Calculated properties

- Ca<sub>2</sub>O<sub>4</sub>Ti [Fd-3m]: r²SCAN unit cell volume 751.0 Å³, number of atoms in the cell 56, volume per atom 13.41 Å³
- Fe<sub>2</sub>H<sub>6</sub>N<sub>2</sub>S<sub>3</sub> [R32]: r²SCAN unit cell volume (hexagonal axes) 579.5 Å³, number of formula units Z 3
- CoIn<sub>3</sub>Ni<sub>2</sub> [P4/mmm]: HSE unit cell volume 93.21 Å³, number of formula units Z 1
- Hf<sub>2</sub>N<sub>4</sub>TaZr [P2/m]: GGA-PBEsol unit cell volume 89.89 Å³, number of formula units Z 1, volume per atom 11.24 Å³